Calculations on the (2-10) surface of Cu13Ga2 (P-1) with DFT (r2SCAN) yield a work function of 4.83 eV.
With r²SCANh, we obtain for monoclinic BeCd$_{5}$S$_{3}$Te$_{3}$ (Cm) (-3.6% biaxial strain in the (001) plane, other dimensions held) a calculated smallest direct gap of 1.851 eV.
With DFT (r2SCAN), we obtain for monoclinic Au$_{4}$Bi$_{2}$GaSb (P2/m) a plasma frequency of 7.11 eV, a rms Fermi velocity of 10.8 ×10⁵ m/s, a resistivity times mean free path of 11.1 ×10⁻¹⁶ Ω m², a lowest plasma frequency of 6.47 eV, a highest plasma frequency of 7.82 eV and a resistivity times mean free path along best axis of 9.72 ×10⁻¹⁶ Ω m².
Calculations on the hexagonal Co$_{2}$InNi$_{2}$Sb(11$\bar{2}$0) surface (P$\bar{6}$m2) (6.4 Å film) with DFT (r2SCAN) (remark: not the ground state) yield a surface energy of 1.10 J/m2.